Compound	Symmetry	Functional	E_inv (G0W0, negative for inverted bands) [eV]	Classification margin from one-shot GW [eV]
Be2TeS	I-42d	G₀W₀@HSE06 with spin-orbit coupling	3.59	3.59